Computed values

Compound; Space group; Case; Functional; Result
V₃Cr₂C₂N₃; R3m; -; N12; "density of states within about 0.2 eV of the Fermi energy 0.820 states/eV per atom; spin polarization around the Fermi energy 24.14 %; highest spin magnetic moment among all atomic sites 2.376 μ_B"
thallium platinum bismuth oxide TlPtBiO₆; P312; -0.8% equibiaxial strain in (101̄0); SOGGA; "density of states within about 0.2 eV of the Fermi energy 0.175 states/eV per atom; E_strain 1.138 meV/atom; mean in-plane normal stress in the tension-positive convention -1.461 GPa"
PdNO₂F₆; Cmmm; at p = 1.5 GPa; HLE17; "density of states within about 0.2 eV of the Fermi energy 0.467 states/eV per atom; spin polarization around the Fermi energy -94.57 %; highest spin magnetic moment among all atomic sites 0.310 μ_B"
tin telluride SnTe₃; Cmcm; -; r2SCAN+rVV10; "density of states within about 0.2 eV of the Fermi energy 0.526 states/eV per atom; modulus of rigidity (Hill average) 10.68 GPa; VRH Young's modulus 29.36 GPa; energy relative to the P4/nmm phase 16.06 meV/atom; Poisson's ratio νH in the Hill approximation 0.375"
scandium aluminum carbide Sc₃AlC; P6₃/mmc; using the Sc₃AlO cell parameters; DFT (PBEsol); density of states within about 0.2 eV of the Fermi energy 0.378 states/eV per atom
NbPt₂Se₄Te₂; C2/m; -; rev-vdW-DF2; density of states within about 0.2 eV of the Fermi energy 0.825 states/eV per atom
scandium zinc aluminum germanide Sc₃ZnAl₃Ge₂; P6̄2m; -; WC; density of states within about 0.2 eV of the Fermi energy 0.507 states/eV per atom
AgZn5; Cmmm; -1.5% uniaxial strain along [010]; DFT (PBEsol); "density of states within about 0.2 eV of the Fermi energy 0.299 states/eV per atom; E_strain 1.030 meV/atom; applied uniaxial stress (σ > 0 for tension) -1.254 GPa"